Computed values

Crystal, Space group, System, Theory, Remark, Result
LaGaSe2, Cm, -, r²SCAN+rVV10, -, b-axis hole effective mass 0.34 m_e; hole mass 5° off the c-axis 0.39 m_e; hole effective mass at 5° from the a* axis 0.53 m_e
PtSrAs, "P6̄m2, No. 187", -, r2SCAN meta-GGA, -, ρλ figure of merit along the worst transport axis 43.3 ×10⁻¹⁶ Ω m²
Ga₆Pd₄Y, "P6̄m2, No. 187", -, r2SCAN meta-GGA, -, formation energy -0.64 eV/atom
AlLa₃, "Pmmn, No. 59", -, r2SCAN meta-GGA, -, real part of the dielectric constant at a wavelength of 633 nm -8.5; dielectric loss factor ε″ at 633 nm wavelength 29
Pt₄Si, "P4/nmm, No. 129", -, PBEsol + SOC, -, energy below which phonons contribute half of the electrical resistivity at 77 K 11 meV
RbAuSe₂O₈, "C2/m, No. 12", -, r2SCAN meta-GGA, -, elastic tensor component C11 31.5 GPa; elastic tensor component C12 17.1 GPa; elastic tensor component C13 10.4 GPa; elastic tensor component C22 131 GPa; elastic tensor component C23 11.2 GPa; elastic tensor component C33 35.0 GPa
Pd₃Mn, "P6₃/mmc, No. 194", -, r2SCAN meta-GGA, -, shear modulus 46 GPa; Young modulus 125 GPa
ThNaRbCl₆, "P3̄1c, No. 163", -, r²SCAN+rVV10, -, effective mass of holes in the a–b plane 25 m_e; effective hole mass along the crystallographic c axis 16 m_e
Mg₃LaAs₃, "R3̄, No. 148", -, r²SCAN+rVV10, -, elastic tensor component C15 -6.0 GPa
HgPbNa₂Br₆, "R3, No. 146", -, HSE06 hybrid DFT, -, computed direct gap Eg^dir 3.11 eV; computed band gap with SOC 2.57 eV; computed lowest direct energy gap with spin–orbit effects 2.94 eV
Hf2SnS2Se4, P3m1, +3% biaxial strain in the (0001) plane, rVV10, -, frequency of the lowest Γ-point optical mode (negative values denote imaginary frequencies) 17.47 cm-1
PdCo₂Zr₈, "C2/m, No. 12", -, r2SCAN meta-GGA, -, Zr 4d electron count per atom (filled states) 3.1; occupied Zr 4d band centre relative to EF -1.85 eV; Co 3d electron count per atom (filled states) 7.9; occupied Co 3d band centre relative to EF -2.13 eV; Pd 4d electron count per atom (filled states) 9.2; occupied Pd 4d band centre relative to EF -4.02 eV
Al₄Ga₃InLa₂, "Amm2, No. 38", -0.8% uniaxial strain along [001], SevenNet-l3i5 (machine-learned potential), -, frequency of the lowest Γ-point optical mode (negative values denote imaginary frequencies) 35.70 cm-1
ZrHgLi₂F₈, "I4̄, No. 82", -, r²SCAN shifted to the HSE06 gap, -, ordinary index no at 589 nm (E ⊥ c) 1.58; real part of the refractive index for E ∥ c at 589 nm 1.60
Ca3Pt2In, Immm, -, r2SCAN meta-GGA, -, D(EF) with spin-orbit interaction 0.60 per eV per atom
CuTe, "P3̄m1, No. 164", -, r²SCAN+rVV10, -, interband part of Im ε(ω) at a photon energy of 3 eV 1.6; interband part of Im ε(ω) at a photon energy of 5 eV 8.8
ZnRh₃Mn₂, "Cmmm, No. 65", -, r2SCAN meta-GGA, -, Mn 3d electron count per atom (filled states) 5.5; occupied Mn 3d band centre relative to EF -2.74 eV; Rh 4d electron count per atom (filled states) 8.5; occupied Rh 4d band centre relative to EF -2.45 eV; Zn 3d electron count per atom (filled states) 10; occupied Zn 3d band centre relative to EF -6.89 eV
HgCdSSe, P63mc, -, PET-OMat-S (machine-learned potential), -, frequency of the lowest Γ-point optical mode (negative values denote imaginary frequencies) 20.56 cm-1
Sn₂Ba₃, "P4₃2₁2, No. 96", at 300 K, r2SCAN meta-GGA, -, median mean free path of heat carriers 18 nm; thermal-conductivity-weighted median phonon group velocity 1.6 km/s; κ-weighted median phonon relaxation time 9.8 ps
CdZn3S4, P-43m, interstitial S, r²SCAN with HSE06 band edges, -, transition level ε(+2/+1) measured from the VBM 0.51 eV; transition level ε(+2/+1) measured down from the CBM 2.43 eV; transition level ε(+1/0) measured from the VBM 0.68 eV; transition level ε(+1/0) measured down from the CBM 2.26 eV
YSb₂O₄Cl, "P42₁2, No. 90", -, r2SCAN meta-GGA, -, shear modulus 33 GPa; Young modulus 83 GPa
CaFe2O4-type In₂SrO₄, -, "cobalt at the indium position, site 4c at 0.08 0.25 0.89, in the growth that favours it most", r²SCAN with HSE06 band edges, further charges may be stable, "defect formation energy ΔHD,q (q = +2, EF = EV) -1.26 eV; defect formation energy ΔHD,q (q = +1, EF = EV) -0.61 eV; defect formation energy ΔHD,q (q = 0, EF = EV) 1.06 eV; defect formation energy ΔHD,q (q = -1, EF = EV) 3.66 eV"
Ni₄Ti₃Sb₄, "I4̄2m, No. 121", holes in the valence band, HSE06 + SOC, -, thermopower at 900 K for a doping level of 1e+18 cm⁻³ 73 uV/K; thermopower at 900 K for a doping level of 1e+19 cm⁻³ 490 uV/K; thermopower at 900 K for a doping level of 1e+20 cm⁻³ 367 uV/K; thermopower at 900 K for a doping level of 1e+21 cm⁻³ 186 uV/K
Ba3Rh2O7, I4/mmm, -, HSE06 hybrid DFT, -, computed band gap Eg 0.00 eV